Calculated properties

With rev-vdW-DF2, we obtain for kamiokite (Fe2Mo3O8) an E_f of -1.8 eV/atom. With DFT (r2SCAN), we obtain for Na2Al2ZrS6 [C2/m] a distance to the convex hull of 43 meV/atom, an atomisation energy per atom of 4.46 eV/atom and a density ρ of 2.84 g cm⁻³.